Calculated properties

| compound | space group | functional | result |
|---|---|---|---|
| Co3Al2VO8 | R-3m | PBE+U | conventional cell volume (hexagonal axes) 430.1 Å³; number of formula units Z 3 |
| CS8Si3 | C2, #5 | SevenNet-0+D3(BJ) (machine-learned potential) | volume of the conventional unit cell 569.2 Å³; number of atoms in the cell 24 |
| GeSi6C7 | R3m | GFN1-xTB (tight binding) | cell volume V (hexagonal axes, 42 atoms) 522.2 Å³ |
| L12 TiNi3 | Pm-3m | DFT (PBEsol) | unit cell volume 44.99 Å³; number of atoms in the cell 4; volume per atom 11.25 Å³ |
| ZrSiO4 (zirconium silicate) | P2, #3 | rigid-ion Morse (force field) | unit-cell volume (18 atoms) 306.0 Å³ |
| F6In2Si | P63mc, #186 | DFT (r2SCAN) | unit cell volume (18 atoms) 287.1 Å³ |
| V3Si2O8 | Pc | r²SCAN+U | unit-cell volume (26 atoms) 263.1 Å³ |
| TlSnCl3 | Cmc21 | r²SCAN+rVV10 | volume of the conventional unit cell 587.2 Å³; number of atoms in the cell 20; volume per atom 29.36 Å³ |
| MgTl2SiTe2Se2 | C2 | hybrid DFT (HSE06) | unit cell volume (16 atoms) 487.2 Å³ |
| Fe4MnNb | P-6m2, #187 | SevenNet-l3i5 (machine-learned potential) | conventional cell volume (Z = 2) 151.3 Å³ |
| Bi2Cl2STe | P3m1, #156 | optPBE-vdW | cell volume V (6 atoms) 191.5 Å³ |
| ZrVGe | I4/mmm | MACE-MPA-0 (machine-learned potential) | cell volume (12 atoms) 205.9 Å³ |
| In4N4SZn | R3m, #160 | r²SCAN+rVV10 | unit-cell volume (hexagonal axes, 30 atoms) 484.5 Å³; volume per atom 16.15 Å³ |
| Cd3MnS4 | Amm2, #38 | DFT (PBE) | unit cell volume 400.2 Å³; number of atoms in the cell 16 |
| HfMgZr2 | Pmm2, #25 | DFT (PBEsol) | cell volume (Z = 1) 87.45 Å³ |
| O5TiW | I4mm, #107 | DFT (PBE) | cell volume V (14 atoms) 248.8 Å³ |
| Sc5SeTe4 | R-3m | MACE-MPA-0 (machine-learned potential) | unit cell volume (hexagonal axes, 30 atoms) 737.4 Å³ |
| Se | P21/c | MACE-MPA-0+D3(BJ) (machine-learned potential) | unit cell volume (32 atoms) 1003 Å³; volume per atom 31.33 Å³ |
| HfO6SnSr2 | I4/m, #87 | DFT (PBEsol) | volume of the unit cell 267.7 Å³; number of atoms in the cell 20; volume per atom 13.39 Å³ |
| InF3 (indium fluoride) | R-3c, #167 | r²SCAN+rVV10 | volume of the unit cell (hexagonal axes, 24 atoms) 335.0 Å³; volume per atom 13.96 Å³ |
| B4Mo3Ti | Amm2, #38 | DFT (r2SCAN) | unit cell volume 164.2 Å³; number of atoms in the cell 16 |
| ordered Pt3Si0.75Ge0.25 | P-42m, #111 | DFT (PBEsol) | unit-cell volume 234.2 Å³; number of atoms in the cell 16 |
| Heusler AlNi2V | - | DFT (r2SCAN) | unit cell volume (16 atoms) 189.9 Å³ |
| Ca2Cl13Cs5Sn2 | I4mm, #107 | r²SCAN+rVV10 | cell volume 1470 Å³; number of atoms in the cell 44 |